DFT results

* cubic intermetallic ZrGa₁₂ [Fm3̄m]: PET-OMat-S (machine-learned potential) volume of the conventional unit cell (52 atoms) 1218 Å³
* rhombohedral Zr₃S₅Te [R3]: HSE06+D3 cell volume V (hexagonal axes, 27 atoms) 678.5 Å³
* hexagonal antimony [P6₃/mmc]: GGA-PBEsol cell volume V (2 atoms) 52.66 Å³
* monoclinic C₅H₁₀N₂O₂ [C2/c]: HSE06+D3 cell volume (Z = 4) 569.0 Å³
* monoclinic intermetallic Fe₄RuCo₄Ni [Pm]: GGA-PBEsol unit-cell volume (10 atoms) 111.7 Å³, volume per atom 11.17 Å³
* Ni2MnGa [Fm-3m]: PET-OMat-S (machine-learned potential) volume of the conventional unit cell (Z = 4) 193.9 Å³
* monoclinic Pt₄Tl₂Bi₃I₃ (platinum thallium bismuth iodide) [Cm]: PET-MAD-S 1.6+D3(BJ) (machine-learned potential) volume of the conventional unit cell (24 atoms) 682.3 Å³
* HfTiSi2 [Pmmm]: r²SCAN cell volume 63.48 Å³, number of atoms in the cell 4
* trigonal PbSn₂SSe₂ [P3̄m1]: GGA-PBEsol unit cell volume 155.3 Å³, number of atoms in the cell 6
* tetragonal Na₂BaSiSe₄ [I4̄2m]: PET-OMat-S+D3(BJ) (machine-learned potential) unit cell volume (16 atoms) 437.7 Å³
* monoclinic HfSnS₂Te₂ [P2/m]: rev-vdW-DF2 unit cell volume (Z = 1) 164.2 Å³
* Al2AsP [P-4m2]: PET-OMat-S+D3(BJ) (machine-learned potential) conventional cell volume 85.83 Å³, number of formula units Z 1
* tetragonal ZnAl₂SiN₄ [I4̄]: r²SCAN conventional cell volume 165.0 Å³, number of atoms in the cell 16
* Rb2TeBr4I2 [I4/m]: GGA-PBEsol unit cell volume (Z = 2) 666.9 Å³, volume per atom 37.05 Å³
* rhombohedral Nb₃MoO₆ (niobium molybdenum oxide) [R3]: PET-OMat-S (machine-learned potential) unit cell volume (hexagonal axes, 30 atoms) 356.0 Å³
* Nb2MoZn [P4/mmm]: GGA-PBEsol cell volume 64.06 Å³, number of formula units Z 1